{"formula": "Hf2AlO", "sg": "P6_3/mmc", "xc": "MACE-MPA-0 (machine-learned potential)", "unit cell volume [Å³]": 125.1, "number of formula units Z": 2}
{"formula": "RhAgNiAl5", "sg": "P3m1", "xc": "DFT (PBEsol)", "cell volume V [Å³]": 120.5, "number of formula units Z": 1, "volume per atom [Å³]": 15.06}
{"formula": "Pb2Zn3S2Te3", "sg": "R3m", "xc": "DFT (r2SCAN)", "volume of the unit cell (hexagonal axes, 30 atoms) [Å³]": 923.6}
{"formula": "LiZrRuAs", "sg": "F-43m", "xc": "DFT (PBEsol)", "unit cell volume (16 atoms) [Å³]": 234.3, "volume per atom [Å³]": 14.64}
{"formula": "SrWAs3", "sg": "C2/m", "xc": "PET-OMAD-S (machine-learned potential)", "unit cell volume (Z = 4) [Å³]": 526.4}
{"formula": "WPd2", "sg": "Immm", "xc": "EAM (force field)", "unit cell volume [Å³]": 96.53, "number of atoms in the cell": 6}
{"formula": "CuB2PS6", "sg": "C2", "xc": "HSEsol", "unit cell volume (20 atoms) [Å³]": 323.2}
{"formula": "Bi2O3", "sg": "P-42_1c", "xc": "MACE-MPA-0 (machine-learned potential)", "volume of the conventional unit cell [Å³]": 379.1, "number of formula units Z": 4}